DFT results

At the DFT-r2SCAN level, Ca2Al (space group I4/mmm) shows a mean Bader charge (Ca) of 1.16 e and a mean Bader charge (Al) of -2.33 e.
At the r2SCAN+U level, Rb2CoPu3O12 (space group P-1) shows a mean Bader charge (Rb) of 0.91 e, a mean Bader charge (Co) of 1.77 e, a mean Bader charge (Pu) of 2.69 e and a mean Bader charge (O) of -0.97 e.
At the DFT-r2SCAN level, Mg4Au5Bi (space group P4/mmm) shows a mean Bader charge (Mg) of 1.63 e, a mean Bader charge (Au) of -1.37 e and a mean Bader charge (Bi) of 0.34 e.
According to DFT-r2SCAN, ZrTi2Ga2 (space group P4/mbm) has a mean Bader charge (Zr) of 0.74 e, a mean Bader charge (Ti) of 1.01 e and a mean Bader charge (Ga) of -1.38 e.
According to r2SCAN+rVV10, EuYbI4 (space group P2/m) has a mean Bader charge (Eu) of 1.45 e, a mean Bader charge (Yb) of 1.49 e and a mean Bader charge (I) of -0.73 e.
At the DFT-r2SCAN level, BaSr3Ti4O12 (space group I4mm) shows a mean Bader charge (Ba) of 1.56 e, a mean Bader charge (Sr) of 1.64 e, a mean Bader charge (Ti) of 2.32 e and a mean Bader charge (O) of -1.31 e.
At the DFT-r2SCAN level, Zr3Nb (space group Cmcm) shows a mean Bader charge (Zr) of 0.49 e and a mean Bader charge (Nb) of -1.48 e.
According to DFT-r2SCAN, CaLa2Ag9 (space group R-3m) has a mean Bader charge (Ca) of 1.45 e, a mean Bader charge (La) of 1.29 e and a mean Bader charge (Ag) of -0.45 e.